Calculations on SrYScTe4 [Pnma] with diffusion Monte Carlo on cohesion (with LDA's fixed nodes) yield a diffusion Monte Carlo cohesive energy of 4.59 eV per atom.